Calculations on TlGdP<sub>4</sub>O<sub>12</sub> [C2/c] with r2SCAN yield an energy above hull of 0.0 meV/atom, a cohesive energy of 5.50 eV/atom, a density of 4.61 g/cm³ and a formation energy with spin-orbit coupling of -2.507 eV/atom. Calculations on ZnNi<sub>3</sub>(P<sub>2</sub>O<sub>7</sub>)<sub>2</sub> [P2<sub>1</sub>/c] with r²SCAN+U yield an energy above hull of 44 meV/atom and a density of 4.26 g/cm³. Calculations on scandium orthoniobate (ScNbO<sub>4</sub>) [C2/m] with r2SCAN yield an energy above hull of 21 meV/atom, a cohesive energy of 6.98 eV/atom and a density of 4.08 g/cm³. Calculations on Cs5BiMo4O16 [C2/c] with r2SCAN yield an energy above hull of 0.0 meV/atom, a cohesive energy of 5.03 eV/atom, a density of 4.78 g/cm³ and a formation energy with spin-orbit coupling of -2.173 eV/atom. Calculations on Na<sub>5</sub>AtBr<sub>4</sub> [C2/m] with r²SCAN+rVV10 yield an energy above hull of 17 meV/atom, a density of 3.86 g/cm³ and a formation energy with spin-orbit coupling of -1.648 eV/atom. With r2SCAN, we obtain for Mg2TiGeN4 [Pmn21] an energy above hull of 80 meV/atom, a cohesive energy of 4.96 eV/atom and a density of 3.87 g/cm³. With r²SCAN+U, we obtain for RbNa2PuI6 [R3] an energy above hull of 26 meV/atom and a density of 4.29 g/cm³. Calculations on CsAgGeF<sub>6</sub> [P312] with r2SCAN yield an energy above hull of 23 meV/atom, a cohesive energy of 3.92 eV/atom and a density of 3.93 g/cm³. With r²SCAN+rVV10, we obtain for KAgHg<sub>2</sub>Cl<sub>6</sub> [C2/c] an energy above hull of 21 meV/atom, a cohesive energy of 2.44 eV/atom, a density of 4.75 g/cm³ and a formation energy with spin-orbit coupling of -1.092 eV/atom. With r²SCAN+U+rVV10, we obtain for RbAgFeBr<sub>5</sub> [C2/c] an energy above hull of 39 meV/atom and a density of 4.11 g/cm³. With r²SCAN+rVV10, we obtain for NH<sub>4</sub>VO<sub>3</sub> [Pbcm] an energy above hull of 0.0 meV/atom, a cohesive energy of 4.46 eV/atom and a density of 2.41 g/cm³. Measurements on it find a density of 2.326 g/cm³ (relative density (water = 1)). Calculations on Cs2NiRh2Se4 [Fmmm] with r²SCAN+rVV10 yield an energy above hull of 17 meV/atom, a cohesive energy of 3.96 eV/atom and a density of 5.76 g/cm³. With r2SCAN, we obtain for Y8PtAu2 [C2/m] an energy above hull of 60 meV/atom, a cohesive energy of 4.74 eV/atom, a density of 7.23 g/cm³ and a formation energy with spin-orbit coupling of -0.618 eV/atom. With r²SCAN+U, we obtain for Cr<sub>4</sub>Si<sub>2</sub>O<sub>7</sub>Br<sub>2</sub> [Pc] an energy above hull of 55 meV/atom and a density of 4.07 g/cm³. Calculations on barium triselenide (BaSe<sub>3</sub>) [P2<sub>1</sub>2<sub>1</sub>2] with r²SCAN+rVV10 yield an energy above hull of 53 meV/atom, a cohesive energy of 3.80 eV/atom and a density of 5.16 g/cm³. Measurements on BaSe3 (BaS3 type, P-421m) find a density of 5.52 g/cm³ (X-ray powder diffraction). With r²SCAN+rVV10, we obtain for RbTl<sub>2</sub>SeF [P2<sub>1</sub>/m] an energy above hull of 73 meV/atom, a cohesive energy of 3.17 eV/atom, a density of 6.70 g/cm³ and a formation energy with spin-orbit coupling of -1.307 eV/atom. Calculations on PaIrSn [F-43m] with r2SCAN yield an energy above hull of 0.0 meV/atom, a cohesive energy of 6.35 eV/atom, a density of 12.55 g/cm³ and a formation energy with spin-orbit coupling of -0.803 eV/atom. Calculations on CsMn<sub>3</sub>O<sub>6</sub> [C2/m] with r²SCAN+U yield an energy above hull of 0.0 meV/atom and a density of 4.21 g/cm³. Calculations on Na2UF8 [I4/mmm] with r2SCAN yield an energy above hull of 0.0 meV/atom, a cohesive energy of 4.68 eV/atom, a density of 4.58 g/cm³ and a formation energy with spin-orbit coupling of -3.376 eV/atom. With r2SCAN, we obtain for dipotassium barium hexanitrocuprate(II) (K<sub>2</sub>BaCu(NO<sub>2</sub>)<sub>6</sub>) [Fmmm] an energy above hull of 159 meV/atom, a cohesive energy of 4.04 eV/atom and a density of 2.91 g/cm³. In the lab, it shows a density of 2.871 g/cm³ (orthorhombic, single crystal, measured density). With r²SCAN+rVV10, we obtain for RbK3Ag2As2 [Pm] an energy above hull of 4 meV/atom, a cohesive energy of 2.48 eV/atom and a density of 3.96 g/cm³. With r²SCAN+rVV10, we obtain for Cs<sub>2</sub>GdYTe<sub>4</sub> [P-3m1] an energy above hull of 0.0 meV/atom, a cohesive energy of 4.19 eV/atom, a density of 5.42 g/cm³ and a formation energy with spin-orbit coupling of -1.654 eV/atom. With r2SCAN, we obtain for Ba<sub>2</sub>Fe<sub>2</sub>OS<sub>2</sub>F<sub>2</sub> [I4/mmm] an energy above hull of 39 meV/atom and a density of 5.17 g/cm³. With r²SCAN+rVV10, we obtain for Cs3ClF2 [P-3m1] an energy above hull of 32 meV/atom, a cohesive energy of 3.60 eV/atom and a density of 4.29 g/cm³. Calculations on Ra<sub>2</sub>PuTiO<sub>6</sub> [Fm-3m] with r2SCAN yield an energy above hull of 30 meV/atom, a cohesive energy of 6.07 eV/atom, a density of 9.24 g/cm³ and a formation energy with spin-orbit coupling of -3.298 eV/atom. Calculations on Pb<sub>2</sub>OI<sub>2</sub> [C2/m] with r²SCAN+rVV10 yield an energy above hull of 40 meV/atom, a cohesive energy of 3.35 eV/atom, a density of 6.74 g/cm³ and a formation energy with spin-orbit coupling of -0.851 eV/atom. With r²SCAN+rVV10, we obtain for C18H14N2O3 [P-1] an energy above hull of 240 meV/atom, a cohesive energy of 5.24 eV/atom and a density of 1.51 g/cm³. Calculations on Cs3SnGe2Br9 [P-3m1] with r²SCAN+rVV10 yield an energy above hull of 16 meV/atom, a cohesive energy of 3.09 eV/atom, a density of 4.39 g/cm³ and a formation energy with spin-orbit coupling of -1.268 eV/atom. With r²SCAN+rVV10, we obtain for Ba<sub>5</sub>In<sub>2</sub>P<sub>6</sub> [Pbam] an energy above hull of 17 meV/atom, a cohesive energy of 3.99 eV/atom and a density of 4.71 g/cm³. With r²SCAN+U, we obtain for TlNpNbO<sub>6</sub> [P-31c] an energy above hull of 81 meV/atom and a density of 6.60 g/cm³. With r2SCAN, we obtain for Ca<sub>3</sub>In<sub>2</sub>Si<sub>3</sub>O<sub>12</sub> garnet an energy above hull of 0.0 meV/atom, a cohesive energy of 5.90 eV/atom and a density of 4.44 g/cm³. Calculations on Fe<sub>3</sub>(P<sub>2</sub>O<sub>7</sub>)<sub>2</sub> [P2<sub>1</sub>/c] with r²SCAN+U yield an energy above hull of 22 meV/atom and a density of 3.48 g/cm³.